Computed values

HSE06 run on MgGa2SiN4 (space group No. 31) finished: volume of the conventional unit cell = 175.4 Å³, number of formula units Z = 2, volume per atom = 10.96 Å³
r²SCAN+rVV10 run on KB5O7(OH)2·H2O (space group No. 14) finished: cell volume V = 776.8 Å³, number of atoms in the cell = 80, volume per atom = 9.710 Å³
SevenNet-l3i5 (machine-learned potential) run on Fe3CoB4 (space group No. 6) finished: cell volume (Z = 1) = 63.72 Å³, volume per atom = 7.965 Å³
r²SCAN+rVV10 run on Sb2(SeO6)(SO4)2 (space group No. 148) finished: cell volume (hexagonal axes) = 653.8 Å³, number of atoms in the cell = 57